Al2 C3 W5 (R-3m) by r²SCAN => cell volume (hexagonal axes) 382.3 Å³, number of formula units Z 3
Mo8 Ni1 (I4/mmm) by r2SCAN+rVV10 => conventional cell volume (Z = 2) 270.9 Å³